Calculated properties

Compound  Space group  Case  Method  Result
BaCaGe  #62  calculated at 600 K  r²SCAN  frequency below which heat is carried in 100 nm grains (50%) 34 cm-1; frequency below which heat is carried in 100 nm grains (90%) 101 cm-1
Ba$_3$ThSe$_7$  #44  -  LAK  formation energy -1.9 eV per atom
NiPt$_3$Al$_4$  #146  -  r²SCAN  states at Fermi level with spin-orbit coupling 0.17 per eV per atom; cohesive energy with spin-orbit coupling 5.27 eV/atom
MgY$_2$Ag  #123  -  HSE06  density of states within about 0.2 eV of the Fermi level 0.677 states/eV per atom; mean Fermi velocity 3.997 10⁵ m/s; shear modulus (Hill average) 29.27 GPa; Young's modulus (Hill average) 73.92 GPa; elastic constant C11 83.69 GPa; elastic constant C12 43.45 GPa
1T-TaSe2  P-3m1  -  r²SCAN-L  density of states within about 0.2 eV of the Fermi level 0.548 states/eV per atom; mean Fermi velocity 4.899 10⁵ m/s
Pd$_9$Ag$_2$Sb  #123  -  r²SCAN  unscreened plasma energy of free electrons 3.23 eV; least unscreened plasma energy over polarisations 3.10 eV; plasmonic quality −ε1/ε2 at 633 nm 0.55; sunlight absorbed by an opaque piece 32 %; daylight through a 10 nm film 25 %; width of hyperbolic range 0.00 eV
HfCo6Ga6  Immm  -  r²SCAN  plasma frequency 1.29 eV; rms Fermi velocity 1.98 ×10⁵ m/s; resistivity times mean free path 65.0 ×10⁻¹⁶ Ω m²; lowest plasma frequency 0.94 eV; highest plasma frequency 1.67 eV; resistivity times mean free path along best axis 39.5 ×10⁻¹⁶ Ω m²
MnFr3H6  Fm-3m  -  r²SCAN  reflectance (450 nm) 10 %; reflectance (550 nm) 7 %; reflectance (633 nm) 6 %; reflectance (650 nm) 6 %